{"formula": "amorphous Ca68La12Ti20", "xc": "r²SCAN", "remark": "a learned potential made the glass; the alloy has partly unmixed; some cells are partly ordered", "states at Fermi level [per eV per atom]": 1.2, "bare Sommerfeld coefficient [×10⁻⁴ k_B/K per atom]": 3.5}
{"formula": "amorphous Nb21Zr79", "xc": "r²SCAN", "remark": "a learned potential made the glass; some cells are partly ordered", "states at Fermi level [per eV per atom]": 1.1, "bare Sommerfeld coefficient [×10⁻⁴ k_B/K per atom]": 3.2}